Calculated properties

Crystal & Space group & Theory & Remark & Result \\
\hline
willemite-type Zn$_{2}$GeO$_{4}$ & - & r2SCAN & - & C11 158 GPa; C12 108 GPa; C13 87.9 GPa; C33 225 GPa; C44 24.5 GPa; C14 0.5 GPa \\
Zr-In-Pb compound Zr$_{5}$InPb$_{3}$ & P6$_{3}$/mcm & r2SCAN & - & C11 191 GPa; C12 72.9 GPa; C13 51.7 GPa; C33 200 GPa; C44 56.2 GPa \\
Pt-Al-Sn compound Pt$_{7}$AlSn$_{2}$ & I4/mmm & r2SCAN & - & C11 241 GPa; C12 171 GPa; C13 157 GPa; C33 242 GPa; C44 57.4 GPa; C66 107 GPa \\
silver mercury iodide (AgHgI$_{2}$) & P-1 & r²SCAN+rVV10 & - & C11 31.4 GPa; C12 15.3 GPa; C13 17.6 GPa; C22 20.3 GPa; C23 12.5 GPa; C33 25.4 GPa \\
potassium selenide (KSe$_{3}$) & C2 & r²SCAN+rVV10 and r²SCAN & - & C44 3.3 GPa; C55 8.1 GPa; C66 2.9 GPa; C15 -8.0 GPa; C25 -1.4 GPa; C35 -3.4 GPa \\
Bi2MoSbO8 & Cmmm & r²SCAN+U & - & C11 331 GPa; C12 27.7 GPa; C13 148 GPa; C22 284 GPa; C23 71.2 GPa; C33 319 GPa \\
ordered Ba$_{0.5}$Sr$_{0.5}$In & Pmm2 & r2SCAN & - & C11 32.3 GPa; C12 15.4 GPa; C13 16.0 GPa; C22 40.1 GPa; C23 22.2 GPa; C33 43.7 GPa \\
scandium telluride (Sc$_{8}$Te) & P-62m & r2SCAN & - & C11 114 GPa; C12 36.0 GPa; C13 31.9 GPa; C33 117 GPa; C44 48.8 GPa \\
Sr$_{5}$Si$_{2}$N$_{6}$ & C2/m & r2SCAN & - & C11 144 GPa; C12 41.6 GPa; C13 80.0 GPa; C22 141 GPa; C23 53.2 GPa; C33 158 GPa \\
C$_{23}$H$_{32}$N$_{4}$ & P1 & r²SCAN+rVV10 & - & C44 8.3 GPa; C55 5.9 GPa; C66 6.0 GPa; C14 1.7 GPa; C15 -2.9 GPa; C16 -0.6 GPa \\
Ti-Ni-Pd-Au compound TiNiPdAu & I-4m2 & r2SCAN & - & C11 239 GPa; C12 185 GPa; C13 151 GPa; C33 281 GPa; C44 94.3 GPa; C66 116 GPa \\
AuInCr4S8 & F-43m & r2SCAN & - & C11 130 GPa; C12 75.0 GPa; C44 44.9 GPa \\
Ca-Zr-Rh compound CaZr$_{2}$Rh$_{3}$ & P4/mmm & r2SCAN & - & C11 187 GPa; C12 94.9 GPa; C13 76.7 GPa; C33 162 GPa; C44 37.3 GPa; C66 46.7 GPa \\
HfZrCoRh & F-43m & r2SCAN & - & C11 244 GPa; C12 118 GPa; C44 61.8 GPa \\
Cu7Ge3 & C2/m & r2SCAN & - & C11 171 GPa; C12 110 GPa; C13 118 GPa; C22 183 GPa; C23 110 GPa; C33 172 GPa \\
TiO$_{2}$-II & - & r2SCAN & - & C11 344 GPa; C12 174 GPa; C13 183 GPa; C22 321 GPa; C23 147 GPa; C33 393 GPa \\
C$_{8}$H$_{16}$Cl$_{2}$CuHg$_{2}$N$_{8}$ & P-1 & r²SCAN+rVV10 & - & C24 -0.1 GPa; C25 -0.8 GPa; C26 2.0 GPa; C34 0.2 GPa; C35 -2.0 GPa; C36 1.7 GPa \\
strontium gallium iridium oxide (SrGaIrO$_{5}$) & C2/c & r2SCAN & elastically unstable & C44 16.1 GPa; C55 80.5 GPa; C66 42.3 GPa; C15 55.2 GPa; C25 15.6 GPa; C35 -15.1 GPa \\
Sc-In compound Sc$_{4}$In$_{5}$ & I4/mmm & r2SCAN & - & C11 99.0 GPa; C12 45.2 GPa; C13 52.5 GPa; C33 106 GPa; C44 56.5 GPa; C66 19.6 GPa \\
scandium manganese iron germanide (Sc$_{2}$MnFeGe$_{2}$) & Ibam & r2SCAN & - & C44 66.8 GPa; C55 44.1 GPa; C66 66.8 GPa \\
ErPt2Si2 & I4/mmm & r2SCAN & elastically unstable & C11 219 GPa; C12 84.2 GPa; C13 155 GPa; C33 271 GPa; C44 69.9 GPa; C66 -19.5 GPa \\
Ba$_{4}$N$_{12}$Te & R-3 & r2SCAN & - & C11 47.1 GPa; C12 14.3 GPa; C13 24.0 GPa; C33 78.5 GPa; C44 22.2 GPa; C14 2.8 GPa \\
ordered In$_{0.5}$Al$_{0.5}$N & I-42d & r2SCAN & - & C11 247 GPa; C12 138 GPa; C13 141 GPa; C33 228 GPa; C44 133 GPa; C66 125 GPa \\
La-Co-Rh-Sn compound LaCoRhSn$_{2}$ & P4/nmm & r2SCAN & - & C11 153 GPa; C12 68.6 GPa; C13 75.0 GPa; C33 128 GPa; C44 45.5 GPa; C66 50.8 GPa \\